Calculated properties

Compound & Symmetry & Case & Theory & Remark & Result \\
\hline
orthorhombic Zr$_4$C$_3$O(2 0 1) slab & Cmmm, orthorhombic & sites: 1 & RPA, on RPBE's structures & - & ΔE_H* (RPA) 0.09 eV \\
Ba2Ta6O15(TeO3)2 & C2/m & holes & HSE06 + spin-orbit coupling & - & Seebeck coefficient S at T = 600 K and doping concentration 1e+18 cm⁻³ 781 μV/K; Seebeck coefficient S at T = 600 K and doping concentration 1e+19 cm⁻³ 583 μV/K; Seebeck coefficient S at T = 600 K and doping concentration 1e+20 cm⁻³ 385 μV/K; Seebeck coefficient S at T = 600 K and doping concentration 1e+21 cm⁻³ 192 μV/K \\
hexagonal Ti$_3$IrPtIn$_3$(0001) slab & P$\bar{6}$, hexagonal & top layer a half-occupied layer of Ti, then IrPtIn$_3$ & DFT (r2SCAN) & - & E$_{surf}$ 1.6 J/m² \\
orthorhombic Na$_2$Co(PO$_4$)F & Pbcn, orthorhombic & - & r2SCAN+U & - & θ$_{CW}$ 0.65 K \\
monoclinic Ca$_{11}$Al$_{14}$O$_{32}$ & C2, monoclinic & - & hybrid DFT (HSE06) & - & E$_{form}$ -3.2 eV per atom \\
monoclinic LaY$_2$Ni$_4$Al$_2$ & C2/m, monoclinic & - & DFT (r2SCAN) & - & shear elastic modulus 33.2 GPa; Young's modulus (Y) 89.1 GPa; transverse contraction ratio 0.34; ρ 6.01 g/cm^3; B 94.9 GPa; universal anisotropic index 1.0 \\
orthorhombic Ru$_4$RhNi$_3$ & Imm2, orthorhombic & - & PET-OMat-S (machine-learned potential) & - & average volume per atom 13 A^3/atom \\
cubic VFeNiSi & F$\bar{4}$3m, cubic & - & r2SCAN + spin-orbit coupling & - & m$_{orb}$(V) for M ∥ b -0.003 μB; m$_{orb}$(Ni) for M ∥ b 0.017 μB; μ$_{orb}$ of V (spins ∥ a) -0.003 μB \\
Pt2 S1 Se1 Te2 & No. 160 & - & rVV10 & - & mean density of states in a window of roughly ±0.2 eV centred on E$_F$ 0.639 states/eV per atom \\
hafnium zirconate & Pc, monoclinic & La-Ta pair (La$_\text{Hf}$–Ta$_\text{Hf}$), ordered alloy structure & PBE0 & some electrons of La_Hf–Ta_Hf(-4) may be the host's own; some electrons of Ta_Hf(-3) may be the host's own & association energy for La$_\text{Hf}$[-] + Ta$_\text{Hf}$[3-] -> (La$_\text{Hf}$–Ta$_\text{Hf}$)[4-] (energy released on pairing) -0.17 eV \\
monoclinic MgTi$_2$O$_2$(PO$_4$)$_2$ & P2$_1$/c, monoclinic & Al substitutional on Ti & hybrid DFT (HSE06) & - & transition level ε(0/-) measured from the VBM 1.95 eV; transition level ε(0/-) measured down from the CBM 3.12 eV \\
tetragonal La$_3$Ni$_2$Si$_2$N$_3$ & I4/mmm, tetragonal & - & DFT (r2SCAN) & - & shear elastic modulus 72.3 GPa; Young's modulus (Y) 186 GPa; transverse contraction ratio 0.29; ρ 6.59 g/cm^3; B 143 GPa; universal anisotropic index 0.10 \\
orthorhombic Ba$_6$Mg$_7$F$_{26}$(0 1 1) slab & Immm, orthorhombic & top layer 2 F (out of BaF$_2$), then 2 Mg, from the bulk band edges & DFT (r2SCAN) & - & conduction band minimum below the vacuum level 0.6 eV \\
orthorhombic C$_4$H$_{10}$NO$_5$Re & Pca2$_1$, orthorhombic & - & HSEsol+SOC & - & calculated energy band gap 5.3 eV \\
orthorhombic NbB(001) with a cubic Na(100) overlayer, fit 3 & - & - & r2SCAN+rVV10 & - & ideal work of separation (W$_{sep}$) 1.20 J/m²; shortest film–substrate distance 2.64 Å; work function of Na minus that of NbB -0.774 eV \\
triclinic Ti$_2$ON$_2$ & P1, triclinic & - & r2SCAN shifted to the HSE06 gap & - & calculated absorption threshold measured from the band-gap energy 0.51 eV; direct optical absorption onset E$_{onset}$ at 10 μm⁻¹ 3.00 eV; absorption coefficient at 589 nm from direct transitions 0.061 per μm; maximum theoretical PV efficiency for a 0.5-micrometer-thick absorber (direct absorption only) 11.4 % \\